First-principles data

[r2SCAN] NiAs-type chromium monotelluride (#194): total spin moment = 4.0 μB/formula unit
[r2SCAN] Pt₂NiFe₃ (#12): total spin moment per formula unit = 10.55 μB
[r2SCAN] K3U4O12 (P4mm): net moment per formula unit = 0.00 μB
[r2SCAN] Ta2MnFe3 (P63/mmc): total magnetic moment = 2.07 μB per formula unit
[r2SCAN] boron subphosphide (#166): magnetic moment = 0.00 μB per formula unit
[r2SCAN] Sr₃Li₄Sb₄ (#71): net magnetisation = 0.00 μB per formula unit
[r2SCAN+rVV10] Na2SrCaAs2 (P4/nmm): net moment = 0.00 μB/formula unit
[LDA] NiFeBaP₂O₈ (#146) (remark: another spin order may be lower): total magnetic moment = 6.00 μB/formula unit
[r2SCAN+rVV10] LiRb₃Br₄ (#12): total spin moment = 0.00 μB/formula unit
[r2SCAN] NaNi2Al9 (P6/mmm): total spin moment = 0.00 μB/formula unit
[PBEsol] Sb₄MnSe₈ (#166) (remark: another spin order may be lower): net magnetic moment = 3.80 μB per formula unit
[r2SCAN] RbF (F-43m): total spin moment = 0.00 μB/formula unit
[r2SCAN+U] Fe₂Ba₃O₆ (#139): total magnetic moment per formula unit = 0.00 μB
[r2SCAN+SOC] Ag₂Ce₂O₂TeS (#74) (remark: another spin order may be lower): total spin moment per formula unit = 1.95 μB
[r2SCAN] Pt₃Rh₄Ni₂ (#12): magnetic moment = 5.54 μB/formula unit
[PBE] MgBaAs (#129): total magnetic moment = 0.00 μB per formula unit
[r2SCAN] Zn₂RuSc₈ (#12): net magnetisation = 1.15 μB per formula unit
[OFR2] Mo₂CrK₃O₆ (#12) (remark: not the ground state): magnetic moment = 3.00 μB per formula unit
[r2SCAN+rVV10] Zn₅BaP₄ (#160): magnetic moment = 0.00 μB per formula unit
[r2SCAN] Hf₃Sc₂N₄ (#164): net moment = 0.00 μB/formula unit
[r2SCAN+rVV10] alpha-calcium silicon nitride: net moment per formula unit = 0.00 μB
[r2SCAN] RuAu₂O₆ (#12): total magnetic moment per formula unit = 0.00 μB
[r2SCAN] Ba3Zn2P4 (C2/m): total magnetic moment = 0.00 μB per formula unit
[HSEsol] ErOH (F-43m) (remark: another spin order may be lower): magnetic moment = 3.0 μB/formula unit